Task: estimate the DFT-r2SCAN result for BaSr12Ca6 (No. 148).
Answer: normalized volume derivative of the magnetic moment, (V/M)(dM/dV) 1.85 and inverse volume compressibility 12.9 GPa

Task: estimate the DFT-r2SCAN result for MnTi5N6 (No. 12).
Answer: normalized volume derivative of the magnetic moment, (V/M)(dM/dV) 0.55 and inverse volume compressibility 271 GPa

Task: estimate the DFT-r2SCAN result for BaLa2Zn (P4/mmm).
Answer: normalized volume derivative of the magnetic moment, (V/M)(dM/dV) -0.01 and inverse volume compressibility 22.3 GPa

Q: What does DFT-r2SCAN give for V4SiSe8 (No. 216)?
A: The normalized volume derivative of the magnetic moment, (V/M)(dM/dV) is 0.88 and the inverse volume compressibility is 56.3 GPa.

Task: estimate the DFT-r2SCAN result for Fe3Co (No. 10).
Answer: normalized volume derivative of the magnetic moment, (V/M)(dM/dV) 0.46

Q: What does DFT-r2SCAN give for TmCrB4 (No. 55) (remark: 4f moments left out)?
A: The normalized volume derivative of the magnetic moment, (V/M)(dM/dV) is 2.23 and the inverse volume compressibility is 210 GPa.

Q: What does DFT-r2SCAN give for LaRhPtAs2 (No. 129)?
A: The normalized volume derivative of the magnetic moment, (V/M)(dM/dV) is 1.76 and the inverse volume compressibility is 138 GPa.

Q: What does DFT-r2SCAN give for Ni2GaSe3 (No. 9)?
A: The normalized volume derivative of the magnetic moment, (V/M)(dM/dV) is 1.10 and the inverse volume compressibility is 63.7 GPa.

Task: estimate the DFT-r2SCAN result for ScFeRu2C (No. 123).
Answer: normalized volume derivative of the magnetic moment, (V/M)(dM/dV) 1.11 and inverse volume compressibility 216 GPa

Task: estimate the DFT-r2SCAN result for Zr6MnAl2 (No. 189).
Answer: normalized volume derivative of the magnetic moment, (V/M)(dM/dV) 3.96 and inverse volume compressibility 87.1 GPa

Q: What does DFT-r2SCAN give for TiPd5Zn4 (No. 123)?
A: The normalized volume derivative of the magnetic moment, (V/M)(dM/dV) is 0.75 and the inverse volume compressibility is 161 GPa.

Q: What does DFT-r2SCAN give for YMnSe3 (No. 62)?
A: The normalized volume derivative of the magnetic moment, (V/M)(dM/dV) is 0.44 and the inverse volume compressibility is 72.4 GPa.

Task: estimate the DFT-r2SCAN result for Hf4V3Mn5 (No. 38).
Answer: normalized volume derivative of the magnetic moment, (V/M)(dM/dV) 2.21 and inverse volume compressibility 109 GPa

Q: What does DFT-r2SCAN give for Mn4Fe3Ga2 (No. 2)?
A: The normalized volume derivative of the magnetic moment, (V/M)(dM/dV) is 0.74 and the inverse volume compressibility is 104 GPa.

Task: estimate the DFT-r2SCAN result for Y5InSi2 (No. 140).
Answer: normalized volume derivative of the magnetic moment, (V/M)(dM/dV) 0.71 and inverse volume compressibility 60.6 GPa

Q: What does DFT-r2SCAN give for BaNbNiAs2 (No. 119)?
A: The normalized volume derivative of the magnetic moment, (V/M)(dM/dV) is 7.50 and the inverse volume compressibility is 67.2 GPa.